Within r2SCAN + spin-orbit coupling, electron carriers in Ge$_{2}$TeSe (Pmc2$_{1}$) (remark: The undoped crystal's own electrons and holes change the coefficient by 10 μV/K or more up to 10¹⁹ per cm³ at 600 K and up to 10²⁰ at 900 K, and the second set's often at heavier doping and lower temperature too. Those values, of which some even have their sign reversed, hang on the gap, and on giving electrons and holes the same relaxation time. r2SCAN usually makes a gap too narrow. HSE06 gives these bands a gap of 0.36 eV) is found to have a peak τ-scaled power factor σS²/τ at 300 K of 9.8 ×10¹⁰ W/(m K² s), a peak τ-scaled power factor σS²/τ at 600 K of 31 ×10¹⁰ W/(m K² s) and a peak τ-scaled power factor σS²/τ at 900 K of 69 ×10¹⁰ W/(m K² s).
Within r2SCAN + spin-orbit coupling, electrons in PbSnTe2 (P4/mmm) (remark: The undoped crystal's own electrons and holes change the coefficient by 10 μV/K or more up to 10¹⁹ per cm³ at 300 K, up to 10¹⁹ at 600 K and up to 10²⁰ at 900 K, and the second set's often at heavier doping and lower temperature too. Those values, of which some even have their sign reversed, hang on the gap, and on giving electrons and holes the same relaxation time. r2SCAN usually makes a gap too narrow. HSE06 gives these bands a gap of 0.04 eV) is found to have a largest ratio of power factor to scattering time at 600 K with a thermopower of at least 100 μV/K in magnitude of 9.3 ×10¹⁰ W/(m K² s).
Within r2SCAN + spin-orbit coupling, positive charge carriers (holes) in NaPTeO$_{5}$ (P$\bar{1}$) is found to have a peak τ-scaled power factor σS²/τ at 300 K of 12 ×10¹⁰ W/(m K² s), a peak τ-scaled power factor σS²/τ at 600 K of 19 ×10¹⁰ W/(m K² s) and a peak τ-scaled power factor σS²/τ at 900 K of 22 ×10¹⁰ W/(m K² s).
Holes in farringtonite Mg3(PO4)2 (P21/c) was studied in r2SCAN + spin-orbit coupling (remark: The holes are so heavy that they may hop rather than move in bands, which the calculation assumes), where its peak τ-scaled power factor σS²/τ at 300 K equals 14 ×10¹⁰ W/(m K² s), its peak τ-scaled power factor σS²/τ at 600 K equals 17 ×10¹⁰ W/(m K² s) and its peak τ-scaled power factor σS²/τ at 900 K equals 16 ×10¹⁰ W/(m K² s).
Within r2SCAN + spin-orbit coupling, CB electrons in Bi2Ir (P2_1/c, monoclinic) (remark: The undoped crystal's own electrons and holes change the coefficient by 10 μV/K or more up to 10¹⁹ per cm³ at 300 K, up to 10²⁰ at 600 K and up to 10²⁰ at 900 K, and the second set's often at heavier doping and lower temperature too. Those values, of which some even have their sign reversed, hang on the overlap, and on giving electrons and holes the same relaxation time. HSE06 gives these bands a gap of 0.07 eV) is found to have a largest ratio of power factor to scattering time at 600 K with a thermopower of at least 100 μV/K in magnitude of 35 ×10¹⁰ W/(m K² s).
Positive charge carriers (holes) in Zn$_{3}$V$_{2}$O$_{8}$ (Cmce) was studied in r2SCAN + spin-orbit coupling, where its peak τ-scaled power factor σS²/τ at 300 K equals 8.8 ×10¹⁰ W/(m K² s), its peak τ-scaled power factor σS²/τ at 600 K equals 21 ×10¹⁰ W/(m K² s) and its peak τ-scaled power factor σS²/τ at 900 K equals 27 ×10¹⁰ W/(m K² s).
Within HSE06 + spin-orbit coupling, holes in HfGeTe (P4/nmm) is found to have a peak τ-scaled power factor σS²/τ at 900 K of 1.7 ×10¹⁰ W/(m K² s).
Electron carriers in LiBrO$_{4}$·3H$_{2}$O (P6$_{3}$mc) was studied in HSE06 + spin-orbit coupling, where its peak τ-scaled power factor σS²/τ at 300 K equals 3.6 ×10¹⁰ W/(m K² s), its peak τ-scaled power factor σS²/τ at 600 K equals 9.3 ×10¹⁰ W/(m K² s) and its peak τ-scaled power factor σS²/τ at 900 K equals 15 ×10¹⁰ W/(m K² s).
Within HSE06 + spin-orbit coupling, positive charge carriers (holes) in BiCdSe$_{2}$I (C2/m) is found to have a peak τ-scaled power factor σS²/τ at 300 K of 20 ×10¹⁰ W/(m K² s), a peak τ-scaled power factor σS²/τ at 600 K of 44 ×10¹⁰ W/(m K² s) and a peak τ-scaled power factor σS²/τ at 900 K of 59 ×10¹⁰ W/(m K² s).
Within r2SCAN + spin-orbit coupling, electrons in BaMg(CO3)2 (R-3m) is found to have a largest ratio of power factor to scattering time at 300 K with a thermopower of at least 100 μV/K in magnitude of 6.1 ×10¹⁰ W/(m K² s).
Electron carriers in ZnScGaO$_{4}$ (R3m) was studied in r2SCAN + spin-orbit coupling, where its peak τ-scaled power factor σS²/τ at 300 K equals 2.5 ×10¹⁰ W/(m K² s), its peak τ-scaled power factor σS²/τ at 600 K equals 6.7 ×10¹⁰ W/(m K² s) and its peak τ-scaled power factor σS²/τ at 900 K equals 12 ×10¹⁰ W/(m K² s).
Electron carriers in Zn$_{2}$Sn$_{2}$SbAs$_{3}$ (C2) was studied in r2SCAN + spin-orbit coupling (remark: The undoped crystal's own electrons and holes change the coefficient by 10 μV/K or more up to 10¹⁸ per cm³ at 600 K and up to 10¹⁹ at 900 K, and the second set's often at heavier doping and lower temperature too. Those values hang on the gap, and on giving electrons and holes the same relaxation time. r2SCAN usually makes a gap too narrow. HSE06 gives these bands a gap of 0.46 eV), where its largest ratio of power factor to scattering time at 300 K with a thermopower of at least 100 μV/K in magnitude equals 0.46 ×10¹⁰ W/(m K² s).
Electron carriers in Bi$_{3}$AsS$_{3}$ (P2$_{1}$/m) was studied in r2SCAN + spin-orbit coupling (remark: The undoped crystal's own electrons and holes change the coefficient by 10 μV/K or more up to 10¹⁹ per cm³ at 300 K, up to 10¹⁹ at 600 K and up to 10²⁰ at 900 K, and the second set's often at heavier doping and lower temperature too. Those values, of which some even have their sign reversed, hang on the gap, and on giving electrons and holes the same relaxation time. r2SCAN usually makes a gap too narrow. HSE06 gives these bands a gap of 0.05 eV), where its largest ratio of power factor to scattering time at 300 K with a thermopower of at least 100 μV/K in magnitude equals 2.9 ×10¹⁰ W/(m K² s) and its largest ratio of power factor to scattering time at 600 K with a thermopower of at least 100 μV/K in magnitude equals 26 ×10¹⁰ W/(m K² s).
Within r2SCAN + spin-orbit coupling, positive charge carriers (holes) in Rb$_{2}$LiAlBi$_{2}$ (Ibam) (remark: The undoped crystal's own electrons and holes change the coefficient by 10 μV/K or more up to 10¹⁸ per cm³ at 600 K and up to 10¹⁹ at 900 K, and the second set's often at heavier doping and lower temperature too. Those values hang on the gap, and on giving electrons and holes the same relaxation time. r2SCAN usually makes a gap too narrow. HSE06 gives these bands a gap of 0.55 eV) is found to have a peak τ-scaled power factor σS²/τ at 300 K of 5.6 ×10¹⁰ W/(m K² s), a peak τ-scaled power factor σS²/τ at 600 K of 9.3 ×10¹⁰ W/(m K² s) and a peak τ-scaled power factor σS²/τ at 900 K of 13 ×10¹⁰ W/(m K² s).
Within r2SCAN + spin-orbit coupling, positive charge carriers (holes) in BaMgBiF (P4/nmm) (remark: The undoped crystal's own electrons and holes change the coefficient by 10 μV/K or more up to 10¹⁸ per cm³ at 900 K, and the second set's often at heavier doping and lower temperature too. Those values hang on the gap, and on giving electrons and holes the same relaxation time. r2SCAN usually makes a gap too narrow. HSE06 gives these bands a gap of 0.90 eV) is found to have a peak τ-scaled power factor σS²/τ at 300 K of 5.3 ×10¹⁰ W/(m K² s), a peak τ-scaled power factor σS²/τ at 600 K of 15 ×10¹⁰ W/(m K² s) and a peak τ-scaled power factor σS²/τ at 900 K of 27 ×10¹⁰ W/(m K² s).
Electron carriers in Cu$_{2}$CdGeSe$_{2}$S$_{2}$ (Fmm2) was studied in r2SCAN + spin-orbit coupling (remark: The undoped crystal's own electrons and holes change the coefficient by 10 μV/K or more up to 10¹⁸ per cm³ at 600 K and up to 10¹⁹ at 900 K, and the second set's often at heavier doping and lower temperature too. Those values hang on the gap, and on giving electrons and holes the same relaxation time. r2SCAN usually makes a gap too narrow. HSE06 gives these bands a gap of 1.19 eV), where its largest ratio of power factor to scattering time at 300 K with a thermopower of at least 100 μV/K in magnitude equals 1.2 ×10¹⁰ W/(m K² s), its largest ratio of power factor to scattering time at 600 K with a thermopower of at least 100 μV/K in magnitude equals 3.5 ×10¹⁰ W/(m K² s) and its largest ratio of power factor to scattering time at 900 K with a thermopower of at least 100 μV/K in magnitude equals 18 ×10¹⁰ W/(m K² s).
Within r2SCAN + spin-orbit coupling, holes in Mg3Hf2TiN6 (C2/m) (remark: The undoped crystal's own electrons and holes change the coefficient by 10 μV/K or more up to 10¹⁸ per cm³ at 900 K, and the second set's often at heavier doping and lower temperature too. Those values hang on the gap, and on giving electrons and holes the same relaxation time. r2SCAN usually makes a gap too narrow. HSE06 gives these bands a gap of 1.73 eV) is found to have a peak τ-scaled power factor σS²/τ at 300 K of 16 ×10¹⁰ W/(m K² s), a peak τ-scaled power factor σS²/τ at 600 K of 45 ×10¹⁰ W/(m K² s) and a peak τ-scaled power factor σS²/τ at 900 K of 73 ×10¹⁰ W/(m K² s).
Electron carriers in PbTa$_{2}$V$_{2}$O$_{11}$ (R$\bar{3}$m) was studied in HSE06 + spin-orbit coupling, where its largest ratio of power factor to scattering time at 300 K with a thermopower of at least 100 μV/K in magnitude equals 4.9 ×10¹⁰ W/(m K² s).
Electrons in ScGa3N4 (Cm) was studied in HSE06 + spin-orbit coupling, where its peak τ-scaled power factor σS²/τ at 300 K equals 2.0 ×10¹⁰ W/(m K² s), its peak τ-scaled power factor σS²/τ at 600 K equals 5.4 ×10¹⁰ W/(m K² s) and its peak τ-scaled power factor σS²/τ at 900 K equals 9.8 ×10¹⁰ W/(m K² s).
Within HSE06 + spin-orbit coupling, holes in Cs2SiF6 (Fm-3m) (remark: The holes are so heavy that they may hop rather than move in bands, which the calculation assumes) is found to have a peak τ-scaled power factor σS²/τ at 300 K of 0.80 ×10¹⁰ W/(m K² s), a peak τ-scaled power factor σS²/τ at 600 K of 0.48 ×10¹⁰ W/(m K² s) and a peak τ-scaled power factor σS²/τ at 900 K of 0.49 ×10¹⁰ W/(m K² s).
Positive charge carriers (holes) in AuInS (P2$_{1}$/c) was studied in r2SCAN + spin-orbit coupling (remark: The undoped crystal's own electrons and holes change the coefficient by 10 μV/K or more up to 10¹⁸ per cm³ at 900 K, and the second set's often at heavier doping and lower temperature too. Those values hang on the gap, and on giving electrons and holes the same relaxation time. r2SCAN usually makes a gap too narrow. HSE06 gives these bands a gap of 1.37 eV), where its peak τ-scaled power factor σS²/τ at 300 K equals 20 ×10¹⁰ W/(m K² s), its peak τ-scaled power factor σS²/τ at 600 K equals 47 ×10¹⁰ W/(m K² s) and its peak τ-scaled power factor σS²/τ at 900 K equals 63 ×10¹⁰ W/(m K² s).
Positive charge carriers (holes) in Cu$_{2}$HgSnSe$_{2}$S$_{2}$ (Fmm2) was studied in r2SCAN + spin-orbit coupling (remark: The undoped crystal's own electrons and holes change the coefficient by 10 μV/K or more up to 10¹⁹ per cm³ at 300 K, up to 10²⁰ at 600 K and up to 10²⁰ at 900 K, and the second set's often at heavier doping and lower temperature too. Those values, of which some even have their sign reversed, hang on the gap, and on giving electrons and holes the same relaxation time. r2SCAN usually makes a gap too narrow. HSE06 gives these bands a gap of 0.54 eV), where its peak τ-scaled power factor σS²/τ at 300 K equals 13 ×10¹⁰ W/(m K² s), its peak τ-scaled power factor σS²/τ at 600 K equals 38 ×10¹⁰ W/(m K² s) and its peak τ-scaled power factor σS²/τ at 900 K equals 61 ×10¹⁰ W/(m K² s).
Holes in CuGaTeSe (I212121) was studied in r2SCAN + spin-orbit coupling (remark: The undoped crystal's own electrons and holes change the coefficient by 10 μV/K or more up to 10¹⁸ per cm³ at 600 K and up to 10¹⁹ at 900 K, and the second set's often at heavier doping and lower temperature too. Those values, of which some even have their sign reversed, hang on the gap, and on giving electrons and holes the same relaxation time. r2SCAN usually makes a gap too narrow. HSE06 gives these bands a gap of 1.09 eV), where its largest ratio of power factor to scattering time at 300 K with a thermopower of at least 100 μV/K in magnitude equals 5.9 ×10¹⁰ W/(m K² s) and its largest ratio of power factor to scattering time at 600 K with a thermopower of at least 100 μV/K in magnitude equals 27 ×10¹⁰ W/(m K² s).
Within r2SCAN + spin-orbit coupling, electron carriers in K$_{4}$Ru(NO$_{2}$)$_{6}$ (R$\bar{3}$) (remark: The electrons are so heavy that they may hop rather than move in bands, which the calculation assumes) is found to have a peak τ-scaled power factor σS²/τ at 300 K of 5.7 ×10¹⁰ W/(m K² s), a peak τ-scaled power factor σS²/τ at 600 K of 5.1 ×10¹⁰ W/(m K² s) and a peak τ-scaled power factor σS²/τ at 900 K of 3.9 ×10¹⁰ W/(m K² s).
Within r2SCAN + spin-orbit coupling, positive charge carriers (holes) in Mg$_{2}$WO$_{5}$ (Cmcm) is found to have a peak τ-scaled power factor σS²/τ at 600 K of 21 ×10¹⁰ W/(m K² s) and a peak τ-scaled power factor σS²/τ at 900 K of 31 ×10¹⁰ W/(m K² s).
Electron carriers in TeSe$_{3}$O (P1) was studied in HSE06 + spin-orbit coupling, where its peak τ-scaled power factor σS²/τ at 300 K equals 14 ×10¹⁰ W/(m K² s), its peak τ-scaled power factor σS²/τ at 600 K equals 25 ×10¹⁰ W/(m K² s) and its peak τ-scaled power factor σS²/τ at 900 K equals 27 ×10¹⁰ W/(m K² s).
Electron carriers in BiInSe$_{2}$ (C2/m) was studied in r2SCAN + spin-orbit coupling (remark: The undoped crystal's own electrons and holes change the coefficient by 10 μV/K or more up to 10²⁰ per cm³ at 300 K, up to 10²⁰ at 600 K and up to 10²⁰ at 900 K, and the second set's often at heavier doping and lower temperature too. Those values, of which some even have their sign reversed, hang on the overlap, and on giving electrons and holes the same relaxation time. r2SCAN can close a real gap. HSE06 gives these bands no gap), where its peak τ-scaled power factor σS²/τ at 300 K equals 1.9 ×10¹⁰ W/(m K² s), its peak τ-scaled power factor σS²/τ at 600 K equals 6.6 ×10¹⁰ W/(m K² s) and its peak τ-scaled power factor σS²/τ at 900 K equals 12 ×10¹⁰ W/(m K² s).
Within HSE06 + spin-orbit coupling, electrons in BaBOF3 (P21/c) is found to have a peak τ-scaled power factor σS²/τ at 600 K of 11 ×10¹⁰ W/(m K² s) and a peak τ-scaled power factor σS²/τ at 900 K of 23 ×10¹⁰ W/(m K² s).
Within r2SCAN + spin-orbit coupling, positive charge carriers (holes) in 4H-SnSe$_{2}$ (remark: The undoped crystal's own electrons and holes change the coefficient by 10 μV/K or more up to 10¹⁸ per cm³ at 600 K and up to 10¹⁹ at 900 K, and the second set's often at heavier doping and lower temperature too. Those values, of which some even have their sign reversed, hang on the gap, and on giving electrons and holes the same relaxation time. r2SCAN usually makes a gap too narrow. HSE06 gives these bands a gap of 1.03 eV) is found to have a peak τ-scaled power factor σS²/τ at 300 K of 14 ×10¹⁰ W/(m K² s) and a peak τ-scaled power factor σS²/τ at 900 K of 58 ×10¹⁰ W/(m K² s).
Electrons in GeSiO4 (I-4) was studied in r2SCAN + spin-orbit coupling, where its peak τ-scaled power factor σS²/τ at 300 K equals 3.0 ×10¹⁰ W/(m K² s), its peak τ-scaled power factor σS²/τ at 600 K equals 8.4 ×10¹⁰ W/(m K² s) and its peak τ-scaled power factor σS²/τ at 900 K equals 15 ×10¹⁰ W/(m K² s).
Within HSE06 + spin-orbit coupling, electron carriers in AgZr$_{2}$(PO$_{4}$)$_{3}$ (R$\bar{3}$c) (remark: The electrons are so heavy that they may hop rather than move in bands, which the calculation assumes) is found to have a peak τ-scaled power factor σS²/τ at 300 K of 7.9 ×10¹⁰ W/(m K² s), a peak τ-scaled power factor σS²/τ at 600 K of 9.0 ×10¹⁰ W/(m K² s) and a peak τ-scaled power factor σS²/τ at 900 K of 10 ×10¹⁰ W/(m K² s).
Positive charge carriers (holes) in Y$_{3}$GaS$_{6}$ (Cmc2$_{1}$) was studied in HSE06 + spin-orbit coupling, where its peak τ-scaled power factor σS²/τ at 300 K equals 10 ×10¹⁰ W/(m K² s), its peak τ-scaled power factor σS²/τ at 600 K equals 28 ×10¹⁰ W/(m K² s) and its peak τ-scaled power factor σS²/τ at 900 K equals 41 ×10¹⁰ W/(m K² s).